First-principles data

formula, space group, method, result
Mo2Ru3Ga, "P4/mmm, no. 123", r²SCAN, 4d-projected local density of states at the Fermi level per eV per molybdenum atom 0.92; 4d-projected local density of states at the Fermi level per eV per ruthenium atom 0.85; 4s-projected local density of states at the Fermi level per eV per gallium atom 0.034; 4p-projected local density of states at the Fermi level per eV per gallium atom 0.17
Sr3Mg4Pt4, Immm, r²SCAN, 4d-projected local density of states at the Fermi level per eV per strontium atom 0.36; 5d-projected local density of states at the Fermi level per eV per platinum atom 0.13